When BP grown in a hydrogen ambient (10^−1 bar, 1100 °C, anion share 0) with Si at a doping level of 10^19.6 cm⁻³ and given a post-growth anneal at 700 °C is calculated with our DFT code (r2SCAN), the log10 of the hole concentration in cm⁻³ is 19.60, the acceptor ionisation energy is 0.0762 eV, the log10 of the solubility limit in cm⁻³ is 19.48 and the thermodynamic supersaturation is 0.0631 eV.

When WS2:Nb (N_Nb = 10^19.6 cm⁻³, T_growth = 600 °C, anion share = 0) is calculated with HSE06 defect energies with mass action, the log10 of the hole concentration in cm⁻³ is 18.48 and the thermodynamic supersaturation is 0.0163 eV.

When 4H-SiC, doped with 10^17 cm⁻³ Al, grown at 2000 °C with anion share 0.5 and 10^−1 bar of hydrogen, annealed at 1200 °C is calculated with VASP (PBEsol) (remark: hydrogen from H2 or its compound with the anion, whichever gives it the lower chemical potential), the log10 of the hole concentration in cm⁻³ is 16.73, the common logarithm of the compensating charge per cubic centimetre is 14.73, the log10 of the solubility limit in cm⁻³ is 20.45 and the thermodynamic supersaturation is -2.01 eV.

We ran VASP (PBEsol with hybrid band edges) on ZnTe:As (N_As = 10^17.45 cm⁻³, T_growth = 700 °C, anion share = 0.6) and found that its log10 of the hole concentration in cm⁻³ is 17.36, its acceptor ionisation energy is 0.0495 eV, its common logarithm of the compensating charge per cubic centimetre is 13.24 and its thermodynamic supersaturation is -0.306 eV.

When Cu2O:Mg (N_Mg = 10^15 cm⁻³, T_growth = 650 °C, anion share = 0) is calculated with VASP (PBEsol), the log10 of the hole concentration in cm⁻³ is 19.69.

When the 4H polytype of SiC containing 10^17 Al dopant atoms/cm³ after growth at 1300 °C with anion share 0.8 is calculated with VASP (PBEsol with hybrid band edges), the log10 of the hole concentration in cm⁻³ is 15.26, the log10 of the solubility limit in cm⁻³ is 18.73 and the thermodynamic supersaturation is -1.03 eV.

We ran VASP (PBEsol with hybrid band edges) on MoS2:Nb (N_Nb = 10^18.3 cm⁻³, T_growth = 480 °C, anion share = 0.7) and found that its log10 of the hole concentration in cm⁻³ is 17.27, its acceptor ionisation energy is 0.177 eV and its thermodynamic supersaturation is -0.415 eV.

When GaP with 25% GaAs, doped with 10^18.9 cm⁻³ Be, grown at 800 °C with anion share 0.4 and 10^−1 bar of hydrogen, annealed at 475 °C is calculated with HSE (33% exact exchange) defect energies in mass action, the log10 of the hole concentration in cm⁻³ is 18.89, the log10 of the solubility limit in cm⁻³ is 19.21 and the thermodynamic supersaturation is -0.103 eV.

We ran VASP (PBEsol with hybrid band edges) on Si with 30% Ge, doped with 10^19.87 cm⁻³ B, grown at 900 °C with 10^0 bar of hydrogen, annealed at 625 °C and found that its log10 of the hole concentration in cm⁻³ is 19.87, its common logarithm of the compensating charge per cubic centimetre is 12.02 and its thermodynamic supersaturation is 0.250 eV.

We ran VASP (PBEsol with hybrid band edges) on WSe2 grown in a hydrogen ambient (10^−3.5 bar, 1100 °C, anion share 0.3) with Ta at a doping level of 10^19.3 cm⁻³ and given a post-growth anneal at 425 °C and found that its log10 of the hole concentration in cm⁻³ is 18.30, its acceptor ionisation energy is 0.158 eV, its log10 of the solubility limit in cm⁻³ is 20.84 and its thermodynamic supersaturation is -0.942 eV.

When CuAlS2 with 10^19.6 beryllium dopant atoms per cubic centimetre, synthesized at 950 °C with the anion share set to 1 and the copper share to 1 is calculated with our DFT code (r2SCAN), the log10 of the hole concentration in cm⁻³ is 21.16, the common logarithm of the compensating charge per cubic centimetre is 17.12 and the thermodynamic supersaturation is -0.406 eV.

When silicon containing 10^20.25 gallium atoms per cm³, grown in a 10^0 bar hydrogen atmosphere at 1200 °C and then heat-treated at 725 °C is calculated with HSE (25% exact exchange in Si, 33% in Ge) defect energies in mass action, the log10 of the hole concentration in cm⁻³ is 20.25 and the thermodynamic supersaturation is 0.115 eV.